DFT results

1. CaMgRu2O6 in P312: HSE06 (remark: not the ground state; doubtful) unit cell volume 121.4 Å³, number of formula units Z 1, volume per atom 12.14 Å³
2. La3Mn2Co7Ga6 in Cmmm: PBE unit cell volume (36 atoms) 577.8 Å³